Calculated properties

We ran r2SCAN on Sr2PN3 (Cmce) and found that its mean force-constant self-term for Sr is 126 N/m, its mean force-constant self-term for P is 630 N/m and its mean force-constant self-term for N is 278 N/m.
When TiHf2C3 (#164) is calculated with r2SCAN, the mean force-constant self-term for Hf is 318 N/m, the mean force-constant self-term for Ti is 227 N/m and the mean force-constant self-term for C is 233 N/m.
We ran r2SCAN on La2(SeO3)3 (Pnma) and found that its mean force-constant self-term for La is 158 N/m, its mean force-constant self-term for Se is 558 N/m and its mean force-constant self-term for O is 216 N/m.
When Hf7ZrO16 (P1) is calculated with r2SCAN, the mean force-constant self-term for Hf is 360 N/m, the mean force-constant self-term for Zr is 350 N/m and the mean force-constant self-term for O is 227 N/m.
When t-Na3SbS4 is calculated with r2SCAN, the mean force-constant self-term for Na is 24 N/m, the mean force-constant self-term for Sb is 317 N/m and the mean force-constant self-term for S is 104 N/m.
When CrInO3 (#148) is calculated with r2SCAN+U, the mean force-constant self-term for In is 271 N/m, the mean force-constant self-term for Cr is 352 N/m and the mean force-constant self-term for O is 216 N/m.
When Ni3Ti-type Pt3Hf is calculated with r2SCAN, the mean force-constant self-term for Hf is 166 N/m and the mean force-constant self-term for Pt is 180 N/m.
We ran r2SCAN on CuMnCrS4 (Imma) and found that its mean force-constant self-term for Cu is 86 N/m, its mean force-constant self-term for Mn is 180 N/m, its mean force-constant self-term for Cr is 196 N/m and its mean force-constant self-term for S is 151 N/m.
When α-Mg3N2 is calculated with r2SCAN, the mean force-constant self-term for Mg is 179 N/m and the mean force-constant self-term for N is 203 N/m.
We ran r2SCAN on PbSr4O5 (#79) and found that its mean force-constant self-term for Sr is 117 N/m, its mean force-constant self-term for Pb is 120 N/m and its mean force-constant self-term for O is 85 N/m.
When IrIn2O6 (#136) is calculated with r2SCAN, the mean force-constant self-term for In is 234 N/m, the mean force-constant self-term for Ir is 746 N/m and the mean force-constant self-term for O is 218 N/m.
We ran r2SCAN on NbAs (#187) and found that its mean force-constant self-term for Nb is 244 N/m and its mean force-constant self-term for As is 203 N/m.
When CoCu2BaSe4 (#40) is calculated with r2SCAN, the mean force-constant self-term for Ba is 55 N/m, the mean force-constant self-term for Cu is 83 N/m, the mean force-constant self-term for Co is 153 N/m and the mean force-constant self-term for Se is 106 N/m.
We ran r2SCAN+U on Cr2CaO4 (#59) and found that its mean force-constant self-term for Ca is 138 N/m, its mean force-constant self-term for Cr is 378 N/m and its mean force-constant self-term for O is 221 N/m.
When RhCrBr6 (#5) is calculated with r2SCAN+U+rVV10, the mean force-constant self-term for Cr is 187 N/m, the mean force-constant self-term for Rh is 272 N/m and the mean force-constant self-term for Br is 99 N/m.
When B2 PtSc (#221) is calculated with r2SCAN, the mean force-constant self-term for Sc is 115 N/m and the mean force-constant self-term for Pt is 43 N/m.
When NaVO2 (C2/m) is calculated with r2SCAN+U, the mean force-constant self-term for Na is 81 N/m, the mean force-constant self-term for V is 289 N/m and the mean force-constant self-term for O is 185 N/m.
When AgYSrTe3 (#62) is calculated with r2SCAN+rVV10, the mean force-constant self-term for Ag is 47 N/m, the mean force-constant self-term for Sr is 54 N/m, the mean force-constant self-term for Y is 101 N/m and the mean force-constant self-term for Te is 84 N/m.
When Na3MoO3F3 (R3) is calculated with r2SCAN, the mean force-constant self-term for Na is 59 N/m, the mean force-constant self-term for Mo is 886 N/m, the mean force-constant self-term for O is 270 N/m and the mean force-constant self-term for F is 104 N/m.
When Al2GeTe (#122) is calculated with r2SCAN+rVV10, the mean force-constant self-term for Al is 130 N/m, the mean force-constant self-term for Ge is 172 N/m and the mean force-constant self-term for Te is 113 N/m.
We ran r2SCAN+rVV10 on In2Mg3F8 (#12) and found that its mean force-constant self-term for Mg is 211 N/m, its mean force-constant self-term for In is 56 N/m and its mean force-constant self-term for F is 109 N/m.
When CoZrSbO6 (P42nm) is calculated with r2SCAN+U, the mean force-constant self-term for Co is 214 N/m, the mean force-constant self-term for Zr is 315 N/m, the mean force-constant self-term for Sb is 538 N/m and the mean force-constant self-term for O is 218 N/m.
When SnIn2CaO6 (#146) is calculated with r2SCAN, the mean force-constant self-term for Ca is 157 N/m, the mean force-constant self-term for In is 254 N/m, the mean force-constant self-term for Sn is 402 N/m and the mean force-constant self-term for O is 189 N/m.
When NaHF2 (#166) is calculated with r2SCAN, the mean force-constant self-term for Na is 65 N/m, the mean force-constant self-term for H is 104 N/m and the mean force-constant self-term for F is 136 N/m.